At the DFT (PBEsol) level, C$_3$Hf$_2$Mo$_2$ (space group No. 12) shows a unit-cell volume of 174.5 Å³ and a number of formula units Z of 2. At the optB88-vdW level, Cd$_2$InMgPd$_6$Si$_2$ (space group No. 160) shows a unit-cell volume (hexagonal axes, 36 atoms) of 606.1 Å³. At the r2SCAN meta-GGA level, Cs2RbSn2F7 (space group C2/m) shows a unit-cell volume of 560.4 Å³ and a number of formula units Z of 2. At the r2SCAN meta-GGA level, Ca$_3$O$_7$Ti$_2$ (space group No. 139) shows a unit-cell volume (Z = 2) of 289.2 Å³. According to rSCAN, CoMn$_2$Si (space group No. 216) has a unit-cell volume of 195.5 Å³ and a number of atoms in the cell of 16. According to PBE+U, NaSr4V3O12 (space group Im-3m) has a unit-cell volume of 496.4 Å³ and a number of atoms in the cell of 40. At the r2SCAN meta-GGA level, Pb$_2$SeTe (space group No. 6) shows a unit-cell volume of 387.8 Å³ and a number of formula units Z of 3. According to r2SCAN+rVV10, CuO$_6$Sc$_2$Te (space group No. 29) has a unit-cell volume (40 atoms) of 490.8 Å³. According to PET-OMat-S (machine-learned potential), CuPd$_8$ (space group No. 139) has a unit-cell volume of 269.2 Å³ and a number of atoms in the cell of 18. According to r2SCAN+D3(BJ), AuGaSe$_2$ (space group No. 72) has a unit-cell volume of 367.0 Å³ and a number of atoms in the cell of 16. According to r2SCAN meta-GGA, TiFeRhAl (space group P4/nmm) has a unit-cell volume (Z = 2) of 103.4 Å³ and a volume per atom of 12.92 Å³. At the r2SCAN meta-GGA level, GeO$_4$Ti (space group No. 119) shows a unit-cell volume (Z = 2) of 132.4 Å³ and a volume per atom of 11.03 Å³.